Task: estimate the r2SCAN+U result for tetragonal Li2VO(SO4)2 [No. 108].
Answer: mean spins with what they induce (V) 1 μB

Q: What does r2SCAN+SOC give for the orthorhombic GeSiCSn(100) surface [No. 25] (5.4 Å thick film) (remark: doubtful: it includes the strain energy of another functional's geometry)?
A: The surface energy is 0.9 J/m2.

Task: estimate the r²SCAN result for tetragonal CaSc4Pt5 [No. 123].
Answer: states at the Fermi level per eV per atom of its element (Ca 3d) 0.38, states at the Fermi level per eV per atom of its element (Sc 3d) 0.49 and states at the Fermi level per eV per atom of its element (Pt 5d) 0.18

Task: estimate the r²SCAN result for ScTi2Cu6 [R-3m].
Answer: log moment slope with log volume 1.84 and hydrostatic bulk modulus 122 GPa

Task: estimate the r²SCAN result for a neutral silicon vacancy defect in monoclinic Mo2SiGe3 [No. 8] (supercell of 36 atoms).
Answer: mean outward shift of the defect site's first shell of neighbours -0.016 Å and largest shift of a host atom 0.221 Å

Task: estimate the HSE06+D3(BJ) result for monoclinic Au4H4SeS3 [No. 8] (-0.8% biaxial strain parallel to (100)).
Answer: calculated band gap 2.3 eV

Q: What does r²SCAN give for beta-Ni3Sb [No. 225]?
A: The states at the Fermi level per eV per atom of its element (Ni 3d) is 0.63, the states at the Fermi level per eV per atom of its element (Sb 5s) is 0.046 and the states at the Fermi level per eV per atom of its element (Sb 5p) is 0.31.

Q: What does r²SCAN give for orthorhombic Ca2LaAu3 [No. 65]?
A: The bulk modulus is 61 GPa.

Task: estimate the r2SCAN+rVV10 result for monoclinic Sr(NH3)2Cl2 [No. 12].
Answer: electron mass (at 2° from c) 0.47 m_e and electron mass (across that direction) 0.49 m_e

Q: What does r2SCAN+rVV10 give for Cs2LiAs [Cmcm]?
A: The field gradient Vzz (Cs) is -7.29 ×10²¹ V/m², the field gradient's asymmetry (Cs) is 0.43, the quadrupole coupling size (Cs) is 0.604 MHz, the highest NQR line (Cs) is 0.127 MHz, the field gradient Vzz (Li) is -0.45 ×10²¹ V/m² and the field gradient's asymmetry (Li) is 0.08.

Task: estimate the r²SCAN result for tetragonal Ca6InGa [No. 139].
Answer: colour CIELAB (L*) 85, colour CIELAB (a*) 1, colour CIELAB (b*) 20 and colour CIELAB (C*) 20

Q: What does r2SCAN+rVV10 give for a random alloy of Bi4Sb4Te9 [R-3m]?
A: The mean nearest neighbour distances (Bi–Bi) is 3.05 Å, the mean nearest neighbour distances (Bi–Sb) is 2.98 Å, the mean nearest neighbour distances (Bi–Te) is 3.15 Å, the mean nearest neighbour distances (Sb–Sb) is 2.90 Å and the mean nearest neighbour distances (Sb–Te) is 3.10 Å.

Q: What does r2SCAN+rVV10 give for triclinic C7H5BrCl2O2 [No. 2]?
A: The electrons per atom (filled shells, C 2p) is 2.6, the band centre from the valence band top (filled shells, C 2p) is -5.75 eV, the electrons per atom (filled shells, H 1s) is 0.6, the band centre from the valence band top (filled shells, H 1s) is -6.14 eV, the electrons per atom (filled shells, O 2p) is 4.4 and the band centre from the valence band top (filled shells, O 2p) is -5.32 eV.

Q: What does r2SCAN+U give for rhombohedral SrPuBr6 [No. 148]?
A: The energy above hull is 23 meV/atom and the density is 4.62 g/cm³.

Task: estimate the r²SCAN result for skutterudite LaRu4P12.
Answer: mean on site force constant (La) 79 N/m, mean on site force constant (Ru) 299 N/m and mean on site force constant (P) 206 N/m

Q: What does r2SCAN+U give for triclinic MnInF6 [No. 2]?
A: The volume is 13 Å³/atom.

Task: estimate the HSE result for rhombohedral PrAgO3 [No. 167].
Answer: calculated band gap 0.0 eV

Q: What does r²SCAN give for cubic AuTi2S4 [No. 227]?
A: The interband ε2 (3 eV) is 7.3 and the interband ε2 (5 eV) is 8.6.

Task: estimate the GGA-PBEsol result for hexagonal Hf4AgZnN2 [No. 187].
Answer: volume 15 Å³/atom

Task: estimate the HSE06+SOC result for electron transport in monoclinic Ag2In2SiS6 [No. 9].
Answer: highest power factor over relaxation time (300 K) 2.0 ×10¹⁰ W/(m K² s), highest power factor over relaxation time (600 K) 5.5 ×10¹⁰ W/(m K² s) and highest power factor over relaxation time (900 K) 9.8 ×10¹⁰ W/(m K² s)

Q: What does r²SCAN give for Sr16Cu8O23 [P-1]?
A: The energy of formation is -2.3 eV/atom.

Q: What does r2SCAN+rVV10 with HSE06 band edges give for In on Cd's site in Cd2ZnTe2Se [Cmc21] (in the growth that favours it most) (remark: further charges may be stable)?
A: The formation energy with Fermi level at valence band top (charge +1) is -0.80 eV and the formation energy with Fermi level at valence band top (charge -1) is 2.69 eV.

Q: What does r2SCAN with HSE06 band edges give for a substitutional molybdenum impurity at the gallium site in gallium(III) arsenide?
A: The emission width at 300 K (hole capture at charge 0) is 0.25 eV.

Task: estimate the r²SCAN result for monoclinic Mo15N16 [No. 8].
Answer: resistivity times mean free path along worst axis 58.0 ×10⁻¹⁶ Ω m²

Q: What does r2SCAN+rVV10 give for triclinic CuC6N2H16Br4 [No. 2]?
A: The energy of formation is -0.3 eV/atom.

Task: estimate the r2SCAN+SOC result for Ni2FeAl [I4/mmm].
Answer: orbital moments (spins along c, Ni) 0.042 μB and orbital moments (spins along a, Ni) 0.033 μB

Task: estimate the r2SCAN+rVV10 result for the cubic Ba2PdTiO6(210) surface [No. 225] (remark: may be polar).
Answer: surface energy 1.6 J/m2

Task: estimate the r²SCAN result for monoclinic Sr3BiV3O12 [No. 12].
Answer: nearest neighbours (V–O) 1.64 Å, nearest neighbours (Sr–O) 2.36 Å and nearest neighbours (Bi–O) 2.40 Å

Task: estimate the HSE result for monoclinic Tm5As2O10Cl [No. 12] (remark: 4f levels left out).
Answer: calculated band gap 4.1 eV

Q: What does r²SCAN give for monoclinic Nb3RuCN3 [No. 6] (at the lattice parameters of Mo3RuCN3)?
A: The density of states within about 0.2 eV of the Fermi level is 0.311 states/eV per atom.

Q: What does r2SCAN+SOC give for rhombohedral Bi2Ge3Se6 [No. 160] (remark: The undoped crystal's own electrons and holes change the coefficient by 10 μV/K or more up to 10²⁰ per cm³ at 300 K, up to 10²¹ at 600 K and up to 10²¹ at 900 K, and the second set's often at heavier doping and lower temperature too. Those values, of which some even have their sign reversed, hang on the overlap, and on giving electrons and holes the same relaxation time. r2SCAN can close a real gap. HSE06 gives these bands no gap)?
A: The undoped Seebeck coefficient (a, 900 K) is -13 μV/K.

Task: estimate the r²SCAN result for TaRh6Zn5 [Cmmm].
Answer: resistivity times mean free path along worst axis 19.2 ×10⁻¹⁶ Ω m²